DFT results

GePoO4 in I41/a, no. 88 by r²SCAN => density 8.10 g/cc, crystal binding energy relative to isolated atoms 4.35 eV atom⁻¹
Ga2NP in R3m, no. 160 by PBEsol => density 4.926 g/cc, ⟨d_NN⟩ 2.064 Å, unit cell dimension a 3.510 Å, lattice parameter c 17.48 Å, mean first-shell distance ⟨R⟩ for the Ga site 2.063 Å